{"compound": "Ga4SnSb2S", "space_group": "I-42m", "method": "LDA", "cell volume V (Z = 2) [Å³]": 412.4}
{"compound": "B2CSe", "space_group": "I-42d", "method": "SevenNet-l3i5 (machine-learned potential)", "unit cell volume (Z = 4) [Å³]": 162.0}
{"compound": "ZrNi2Cu3", "space_group": "Cmmm", "method": "PBEsol", "volume of the conventional unit cell [Å³]": 154.9, "number of atoms in the cell": 12}
{"compound": "La3Pd4Ga4", "space_group": "Immm", "method": "PBEsol", "unit-cell volume [Å³]": 456.4, "number of atoms in the cell": 22, "volume per atom [Å³]": 20.75}
{"compound": "Rh6Al2B", "space_group": "Fm-3m", "method": "r²SCAN", "conventional cell volume [Å³]": 475.3, "number of formula units Z": 4}
{"compound": "Ti2NbIn", "space_group": "P4/mmm", "method": "WC", "unit cell volume [Å³]": 71.02, "number of formula units Z": 1}
{"compound": "MnCo7Pd24", "space_group": "Pm-3m", "method": "r²SCAN", "conventional cell volume [Å³]": 457.6, "number of atoms in the cell": 32}
{"compound": "CsGaC2S6", "space_group": "R-3", "method": "PET-OMat-S (machine-learned potential)", "unit cell volume (hexagonal axes) [Å³]": 772.0, "number of atoms in the cell": 30}
{"compound": "BiP3S2Te4", "space_group": "R3m", "method": "rVV10", "conventional cell volume (hexagonal axes, 30 atoms) [Å³]": 775.5}
{"compound": "K4CdV5O15Cl", "space_group": "P4", "method": "r²SCAN", "volume of the unit cell [Å³]": 441.0, "number of formula units Z": 1}
{"compound": "Cu2Sc2O5", "space_group": "Pna2_1", "method": "r2SCAN+U", "unit cell volume [Å³]": 403.9, "number of atoms in the cell": 36, "volume per atom [Å³]": 11.22}
{"compound": "Li2GaC3", "space_group": "P-3m1", "method": "r²SCAN", "unit cell volume [Å³]": 138.4, "number of formula units Z": 2, "volume per atom [Å³]": 11.53}
{"compound": "Pb3STe2", "space_group": "Immm", "method": "r²SCAN", "volume of the unit cell (12 atoms) [Å³]": 385.1}
{"compound": "MnFe5Pt2Ni8", "space_group": "P1", "method": "r²SCAN", "unit cell volume [Å³]": 189.1, "number of formula units Z": 1}
{"compound": "scandium(III) sulfide", "space_group": "Fddd", "method": "r2SCAN+rVV10", "cell volume (Z = 16) [Å³]": 1684}
{"compound": "ZnLu2O4", "space_group": "I4/mmm", "method": "MACE-MPA-0 (machine-learned potential)", "conventional cell volume [Å³]": 168.2, "number of atoms in the cell": 14, "volume per atom [Å³]": 12.01}
{"compound": "Ba2GeSe5", "space_group": "P21/c", "method": "r2SCAN+rVV10", "cell volume [Å³]": 941.1, "number of atoms in the cell": 32}
{"compound": "BeCd3STe3", "space_group": "R3m", "method": "PBEsol+U", "unit cell volume (hexagonal axes) [Å³]": 688.4, "number of formula units Z": 3}
{"compound": "Zr2MnIrSi2", "space_group": "Pmc2_1", "method": "r²SCAN", "unit cell volume [Å³]": 193.2, "number of atoms in the cell": 12}
{"compound": "ordered SrMg0.5Cd1.5", "space_group": "Cm", "method": "LDA", "unit cell volume (12 atoms) [Å³]": 321.3}
{"compound": "RbAg7Al7MoF32", "space_group": "P1", "method": "r²SCAN", "unit cell volume [Å³]": 596.6, "number of atoms in the cell": 48, "volume per atom [Å³]": 12.43}
{"compound": "InGaAsSb", "space_group": "Pmm2", "method": "LDA", "cell volume [Å³]": 112.2, "number of formula units Z": 1}
{"compound": "Ni4PdPt", "space_group": "C2/m", "method": "PBEsol", "unit-cell volume (Z = 2) [Å³]": 144.0, "volume per atom [Å³]": 12.00}
{"compound": "BaTm2O4", "space_group": "P-6", "method": "r²SCAN", "cell volume (21 atoms) [Å³]": 314.2}